Within r2SCAN, tetragonal Ti-Cu-In compound TiCuIn₂ (P4/mmm, No. 123) is found to have a plasma energy of 3.63 eV, a √⟨v_F²⟩ of 4.76 ×10⁵ m/s, a ρ·λ of 19.9 ×10⁻¹⁶ Ω m², a min. plasma freq. of 3.30 eV, a maximum plasma frequency of 4.20 eV and a ρλ product along the best axis of 15.0 ×10⁻¹⁶ Ω m².
P63/mmc CrSb(10-11) on Fm-3m HfN(100) was studied in r2SCAN+rVV10, where its work of separation W_sep equals 2.10 J m-2, its d_min (film–substrate) equals 2.03 Å and its work function of CrSb minus that of HfN equals 1.37 eV.
tetragonal copper gallium selenide (CuGa₅Se₈) (P4̄2m, No. 111) was studied in r2SCAN, where its EFG tensor eigenvalue Vzz for Cu equals -1.77 ×10²¹ V/m², its Cu-site field-gradient asymmetry parameter equals 0.00, its Cu quadrupolar coupling magnitude equals 9.42 MHz and its max. NQR freq. (Cu) equals 4.71 MHz.
rhombohedral CaPu(BO₃)₂ (R3̄, No. 148) was studied in r2SCAN+U, where its μ0M equals 0.38 T.
Within r2SCAN+rVV10, monoclinic Nb₂NiSe₄S₂ (C2/m, No. 12) is found to have a density of electronic states at εF of 0.21 per eV per atom.
rhombohedral ordered Ba₀.₅Sr₀.₅F (R3̄m, No. 166) was studied in PET-MAD-S 1.6 (machine-learned potential), where its lowest optical phonon frequency at Γ (imaginary shown as negative) equals 75.80 cm-1.
orthorhombic Mn-Co-Au compound Mn₂Co₃Au₃ (Pmmm, No. 47) (at the lattice parameters of Mn₂Pd₃Au₃) was studied in PBEsol, where its electronic density of states near the Fermi level (within about 0.2 eV) equals 1.071 states/eV per atom, its spin polarisation near the Fermi level equals -61.92 %, its G_VRH equals 41.14 GPa, its Hill Young's modulus EH equals 106.8 GPa, its largest atomic spin magnetic moment equals 3.694 μB and its isotropic Poisson ratio (VRH) equals 0.298.
monoclinic lithium fluorosulfate (LiSO₃F) (C2/m, No. 12) was studied in r2SCAN+rVV10, where its average Li Bader charge equals 0.92 e, its average S Bader charge equals 4.11 e, its average O Bader charge equals -1.43 e and its average F Bader charge equals -0.74 e.
Pd incorporated on the Y site in O₀.₆Y₀.₄ glass was studied in HSE06 (remark: this method failed its lab check; a learned potential made the glass), where its standard deviation of the thermodynamic transition level ε(+1/0) with respect to the VBM, over sites equals 0.43 eV, its standard deviation of the thermodynamic transition level ε(0/-1) with respect to the VBM, over sites equals 0.60 eV, its standard deviation of the thermodynamic transition level ε(-1/-2) with respect to the VBM, over sites equals 0.24 eV, its standard deviation of the thermodynamic transition level ε(-2/-3) with respect to the VBM, over sites equals 0.37 eV, its standard deviation of the thermodynamic transition level ε(+1/-1) with respect to the VBM, over sites equals 0.48 eV and its standard deviation of the thermodynamic transition level ε(-1/-3) with respect to the VBM, over sites equals 0.29 eV.
Sr2Mg2In3 (Cmcm) was studied in r2SCAN, where its E_f equals -0.42 eV atom⁻¹.
Within r2SCAN, monoclinic Sr-Mg-Zn compound SrMg₃Zn (P2₁/m, No. 11) is found to have a reflectance at 450 nm of 73 %, a reflectance at 550 nm of 74 %, a reflectance at 633 nm of 75 % and a reflectance at 650 nm of 75 %.
tetragonal NiCoTeO₆ (P4₂nm, No. 102) was studied in r2SCAN+U, where its shear elastic modulus equals 100 GPa, its elastic modulus (E) equals 257 GPa, its Poisson ratio (ν) equals 0.28, its crystal density equals 6.27 g/cm3, its inverse volume compressibility equals 193 GPa and its universal anisotropy index A^U equals 1.1.
monoclinic potassium neodymium erbium selenide (K₂NdErSe₄) (P2/m, No. 10) was studied in r2SCAN+rVV10, where its me* equals 0.55 m0.
Within HSE06, Ti3Ru2O11 (C2/c) is found to have a calculated Eg^dir of 1.62 eV.
Within r2SCAN, triclinic barium tungsten nitride (Ba₂WN₃) (P1̄, No. 2) is found to have a Fröhlich α (electrons) of 1.82, an electron polaron binding energy of 57 meV, an electron polaron effective mass of 0.97 m0 and an effective LO phonon energy ħω_LO of 30 meV.
monoclinic potassium silver cadmium sulfide (KAgCdS₂) (P2/c, No. 13) was studied in r2SCAN+rVV10, where its me* equals 0.48 m0.
Within r2SCAN, Cd incorporated on the Sb sublattice in hexagonal ordered TiP₀.₅Sb₀.₅ (P6₃/mmc, No. 194) (25% Cd substitution) is found to have a lattice parameter a of 3.595 Å, a lattice parameter c of 12.94 Å, a mean distance between the dopant and its 6 nearest neighbours of 3.003 Å and a relative change in mean atomic volume of 0.484 %.
Within r2SCAN+rVV10, InAlTe3 (P21/c) is found to have a hole effective mass at 17° from the normal to the bc plane of 0.53 m0, a hole effective mass along b of 1.1 m0 and a mh* (17° from c) of 1.5 m0.
Within r2SCAN+rVV10, the (103) surface of tetragonal strontium bismuth oxide (Sr₇Bi₃O₂) (I4/mmm, No. 139) (outermost layer half a layer of Bi, subsurface Sr) is found to have a surface energy per unit area of 0.59 J m-2.
cubic silver tin telluride (AgSn₃Te₄) (Pm3̄m, No. 221) was studied in r2SCAN+rVV10, where its shear elastic modulus equals 22.5 GPa and its elastic modulus (E) equals 59 GPa.
Within r2SCAN, monoclinic Fe-Ga compound Fe₇Ga₃ (C2/m, No. 12) is found to have a net spin moment of 1.77 μ_B/atom.
rhombohedral cesium manganese sulfide (CsMn₄S₈) (R3̄m, No. 166) was studied in r2SCAN+rVV10, where its orbital-resolved DOS at EF for Mn 3d (eV⁻¹ per Mn atom) equals 0.52 and its orbital-resolved DOS at EF for S 3p (eV⁻¹ per S atom) equals 0.18.
Within r2SCAN+rVV10, Pm-3m CuAu3(111) on R-3m Th3N4(0001) is found to have a d_min (film–substrate) of 1.94 Å and an interfacial dipole shift of 1.15 eV.
monoclinic GdAsO₃ (P2₁/c, No. 14) was studied in r2SCAN, where its As quadrupolar coupling magnitude equals 204 MHz and its max. NQR freq. (As) equals 102 MHz.